{"formula": "K2Ba3Nb2Re2O13", "sg": "Cmcm", "case": "(010) slab", "xc": "r2SCAN meta-GGA", "workfunction [eV]": 0.9}
{"formula": "Y2Pt3ZnSi4", "sg": "P-4m2", "xc": "r2SCAN meta-GGA", "stiffness coefficient c11 [GPa]": 223, "stiffness coefficient c12 [GPa]": 87.3, "stiffness coefficient c13 [GPa]": 133, "stiffness coefficient c33 [GPa]": 218, "stiffness coefficient c44 [GPa]": 66.8, "stiffness coefficient c66 [GPa]": 47.2}
{"formula": "C5H10N2NiO8", "sg": "P-1", "case": "at 4 GPa", "xc": "BEEF-vdW", "calculated band gap [eV]": 2.1}
{"formula": "Cd0.25Fe0.75Pt", "sg": "P4/mmm", "case": "random solid solution", "xc": "r2SCAN meta-GGA", "average Fe–Fe nearest-neighbor distance [Å]": 2.76, "mean nearest-neighbour Fe–Cd distance [Å]": 2.88, "mean nearest-neighbour Fe–Pt distance [Å]": 2.71, "average Cd–Cd nearest-neighbor distance [Å]": 2.87, "mean nearest-neighbour Cd–Pt distance [Å]": 2.78}
{"formula": "NbW5", "sg": "C2/m", "xc": "DFT (PBEsol)", "ΘD (elastic) [K]": 376.3}
{"formula": "Ba7Ir12B12", "sg": "R-3m", "xc": "r2SCAN meta-GGA", "N(EF) including spin-orbit coupling [per eV per atom]": 0.26}
{"formula": "AuSb2", "sg": "Pnnm", "xc": "r2SCAN+rVV10", "N(EF) including spin-orbit coupling [per eV per atom]": 0.45}
{"formula": "CaMgAl", "sg": "P-62m", "xc": "r2SCAN meta-GGA", "remark": "doubtful", "density of states N(E) averaged over approximately EF ± 0.2 eV [states/eV per atom]": 0.509}
{"formula": "ZnMoN2", "sg": "P6_3mc", "case": "(10-11) slab, outermost layer N, subsurface N and ZnN", "xc": "r2SCAN meta-GGA", "workfunction [eV]": 5.1}
{"formula": "Mg10Si3O14(OH)4", "sg": "Pnn2", "xc": "DFT-LDA", "aggregate shear modulus [GPa]": 99.7, "isotropic modulus of elasticity E [GPa]": 247, "polycrystalline Poisson's ratio ν": 0.239, "elastic constant C11 [GPa]": 290, "elastic constant C12 [GPa]": 77.5, "elastic constant C13 [GPa]": 99.6, "observed": "Mg10Si3O14(OH)4 (superhydrous B, Pnnm): shear modulus = 96.99 GPa (Hill average of single-crystal elastic constants), Poisson's ratio = 0.24 (Hill average of single-crystal elastic constants)"}
{"formula": "PtCu", "sg": "P-6m2", "xc": "r2SCAN meta-GGA", "reflectance (λ = 450 nm) [%]": 59, "reflectance (λ = 550 nm) [%]": 60, "reflectance (λ = 633 nm) [%]": 65, "reflectance (λ = 650 nm) [%]": 66}
{"formula": "zinc blende BeO", "case": "temperature: 300", "xc": "Boltzmann equation in the hybrid HSE06", "mean phonon thermal conductivity at room temperature from Boltzmann transport with the HSE06 hybrid functional [W/m-K]": 468.12, "lattice contribution to the thermal conductivity at room temperature, minimized over direction (Boltzmann equation, HSE06 hybrid functional) [W/m-K]": 468.12, "κph anisotropy ratio (max/min, 300 K, HSE06-BTE)": 1.00, "HSE06-BTE average phonon linewidth normalized by frequency at room temperature [%]": 0.16, "HSE06 BTE fraction of phonon thermal conductivity arising from intermode tunneling at room temperature [%]": 0.24, "observed": "BeO (P63mc): thermal conductivity = 210 W/(m K) (300 K)"}